DFT results

* cubic BiTl₂K [Fm3̄m, #225]: r²SCAN magnetic moment 0.00 μB per formula unit
* NiPd3O8 [P-3m1]: r²SCAN magnetic moment 0.00 μB per formula unit